{"formula": "orthorhombic Tl₂LiPS₄", "sg": "#70", "xc": "r2SCAN + SOC", "r2SCAN gap with the coupling [eV]": 2.05}
{"formula": "rhombohedral Ga₄CdAs₄S", "sg": "#160", "case": "Ce dopant on a Cd site (Ce_Cd), growth conditions most conducive to defect formation", "xc": "r2SCAN with HSE06 band edges", "remark": "further charges may be stable", "formation energy with Fermi level in mid gap [eV]": 1.99}